First-principles data

Crystal & Space group & Functional & Remark & Mixing energy relative to Zn$_7$Se$_6$Te and Zn$_7$S$_6$Te in the Imm2 structure [meV atom⁻¹] \\
\hline
Zn$_7$SeS$_5$Te & Cm & PBEsol+D3(BJ) & doubtful: it includes the strain energy of another functional's geometry & 0.895 \\